Computed values

Calculations on a (001) slab of Tl3Ni6S8 [Amm2] (slab: large) with the study of adsorption in BEEF-vdW (on RPBE's structures) yield a standard deviation of the hydrogen adsorption energy over the BEEF-vdW ensemble of 0.14 eV, a Bayesian error estimate for the CO adsorption energy (BEEF-vdW) of 0.09 eV and a σ_BEEF-vdW(ΔE_ads(H) − ΔE_ads(CO)) of 0.19 eV.